At the r2SCAN with spin–orbit coupling level, electron carriers in Zr2Pd2InBi (space group I-42d) (remark: The undoped crystal's own electrons and holes change the coefficient by 10 μV/K or more up to 10¹⁹ per cm³ at 600 K and up to 10²⁰ at 900 K, and the second set's often at heavier doping and lower temperature too. Those values hang on the gap, and on giving electrons and holes the same relaxation time. HSE06 gives these bands a gap of 0.56 eV) shows a Seebeck coefficient at 300 K and a carrier concentration of 1e+18 cm⁻³ of -568 uV/K, a Seebeck coefficient at 300 K and a carrier concentration of 1e+19 cm⁻³ of -371 uV/K, a Seebeck coefficient at 300 K and a carrier concentration of 1e+20 cm⁻³ of -181 uV/K and a Seebeck coefficient at 300 K and a carrier concentration of 1e+21 cm⁻³ of -44 uV/K.

According to HSE06 with spin–orbit coupling, electron carriers in CdZnSi2P4 (space group I-4) has a Seebeck coefficient at 300 K and a carrier concentration of 1e+18 cm⁻³ of -404 uV/K, a Seebeck coefficient at 300 K and a carrier concentration of 1e+19 cm⁻³ of -219 uV/K, a Seebeck coefficient at 300 K and a carrier concentration of 1e+20 cm⁻³ of -113 uV/K and a Seebeck coefficient at 300 K and a carrier concentration of 1e+21 cm⁻³ of -35 uV/K.

According to r2SCAN with spin–orbit coupling, holes in Y(NH3)(BH4)3 (space group Cmc21) has a Seebeck coefficient at 300 K and a carrier concentration of 1e+18 cm⁻³ of 662 uV/K, a Seebeck coefficient at 300 K and a carrier concentration of 1e+19 cm⁻³ of 464 uV/K, a Seebeck coefficient at 300 K and a carrier concentration of 1e+20 cm⁻³ of 269 uV/K and a Seebeck coefficient at 300 K and a carrier concentration of 1e+21 cm⁻³ of 106 uV/K.

At the HSE06 with spin–orbit coupling level, holes in Cd2Zn2Te3Se (space group C2) shows a Seebeck coefficient at 300 K and a carrier concentration of 1e+18 cm⁻³ of 430 uV/K, a Seebeck coefficient at 300 K and a carrier concentration of 1e+19 cm⁻³ of 248 uV/K, a Seebeck coefficient at 300 K and a carrier concentration of 1e+20 cm⁻³ of 109 uV/K and a Seebeck coefficient at 300 K and a carrier concentration of 1e+21 cm⁻³ of 32 uV/K.

At the r2SCAN with spin–orbit coupling level, electrons in CdIn4Sb4Se (space group R3m) (remark: The undoped crystal's own electrons and holes change the coefficient by 10 μV/K or more up to 10¹⁸ per cm³ at 300 K, up to 10¹⁸ at 600 K and up to 10¹⁹ at 900 K, and the second set's often at heavier doping and lower temperature too. Those values hang on the gap, and on giving electrons and holes the same relaxation time. r2SCAN can close a real gap. HSE06 gives these bands a gap of 0.09 eV) shows a Seebeck coefficient at 300 K and a carrier concentration of 1e+18 cm⁻³ of -77 uV/K and a Seebeck coefficient at 300 K and a carrier concentration of 1e+19 cm⁻³ of -44 uV/K.

At the HSE06 with spin–orbit coupling level, electron carriers in Mg2Ti3O8 (space group P6_3mc) shows a Seebeck coefficient at 300 K and a carrier concentration of 1e+18 cm⁻³ of -737 uV/K, a Seebeck coefficient at 300 K and a carrier concentration of 1e+19 cm⁻³ of -538 uV/K, a Seebeck coefficient at 300 K and a carrier concentration of 1e+20 cm⁻³ of -341 uV/K and a Seebeck coefficient at 300 K and a carrier concentration of 1e+21 cm⁻³ of -151 uV/K.

According to r2SCAN with spin–orbit coupling, holes in stannite Cu2CdSnSe4 (space group I-42m) (remark: The undoped crystal's own electrons and holes change the coefficient by 10 μV/K or more up to 10¹⁹ per cm³ at 300 K, up to 10²⁰ at 600 K and up to 10²⁰ at 900 K, and the second set's often at heavier doping and lower temperature too. Those values, of which some even have their sign reversed, hang on the gap, and on giving electrons and holes the same relaxation time. r2SCAN can close a real gap) has a Seebeck coefficient at 300 K and a carrier concentration of 1e+18 cm⁻³ of -46 uV/K, a Seebeck coefficient at 300 K and a carrier concentration of 1e+19 cm⁻³ of 138 uV/K, a Seebeck coefficient at 300 K and a carrier concentration of 1e+20 cm⁻³ of 167 uV/K and a Seebeck coefficient at 300 K and a carrier concentration of 1e+21 cm⁻³ of 64 uV/K.

According to HSE06 with spin–orbit coupling, electron carriers in cubic CdO2 has a Seebeck coefficient at 300 K and a carrier concentration of 1e+18 cm⁻³ of -724 uV/K, a Seebeck coefficient at 300 K and a carrier concentration of 1e+19 cm⁻³ of -526 uV/K, a Seebeck coefficient at 300 K and a carrier concentration of 1e+20 cm⁻³ of -326 uV/K and a Seebeck coefficient at 300 K and a carrier concentration of 1e+21 cm⁻³ of -119 uV/K.

At the r2SCAN with spin–orbit coupling level, holes in LaAuO (space group P4/nmm) (remark: The undoped crystal's own electrons and holes change the coefficient by 10 μV/K or more up to 10¹⁹ per cm³ at 600 K and up to 10²⁰ at 900 K, and the second set's often at heavier doping and lower temperature too. Those values, of which some even have their sign reversed, hang on the gap, and on giving electrons and holes the same relaxation time. r2SCAN usually makes a gap too narrow. HSE06 gives these bands a gap of 0.34 eV) shows a Seebeck coefficient at 300 K and a carrier concentration of 1e+18 cm⁻³ of 511 uV/K, a Seebeck coefficient at 300 K and a carrier concentration of 1e+19 cm⁻³ of 314 uV/K, a Seebeck coefficient at 300 K and a carrier concentration of 1e+20 cm⁻³ of 132 uV/K and a Seebeck coefficient at 300 K and a carrier concentration of 1e+21 cm⁻³ of 70 uV/K.

At the r2SCAN with spin–orbit coupling level, electron carriers in double perovskite Ca2AlNbO6 shows a Seebeck coefficient at 300 K and a carrier concentration of 1e+18 cm⁻³ of -619 uV/K, a Seebeck coefficient at 300 K and a carrier concentration of 1e+19 cm⁻³ of -423 uV/K, a Seebeck coefficient at 300 K and a carrier concentration of 1e+20 cm⁻³ of -245 uV/K and a Seebeck coefficient at 300 K and a carrier concentration of 1e+21 cm⁻³ of -124 uV/K.

According to HSE06 with spin–orbit coupling, electron carriers in KMgP3O9 (space group P-6c2) has a Seebeck coefficient at 300 K and a carrier concentration of 1e+18 cm⁻³ of -410 uV/K, a Seebeck coefficient at 300 K and a carrier concentration of 1e+19 cm⁻³ of -218 uV/K and a Seebeck coefficient at 300 K and a carrier concentration of 1e+20 cm⁻³ of -69 uV/K.

At the HSE06 with spin–orbit coupling level, electron carriers in Ti(PO4)F (space group C2/c) shows a Seebeck coefficient at 300 K and a carrier concentration of 1e+18 cm⁻³ of -674 uV/K, a Seebeck coefficient at 300 K and a carrier concentration of 1e+19 cm⁻³ of -476 uV/K, a Seebeck coefficient at 300 K and a carrier concentration of 1e+20 cm⁻³ of -283 uV/K and a Seebeck coefficient at 300 K and a carrier concentration of 1e+21 cm⁻³ of -117 uV/K.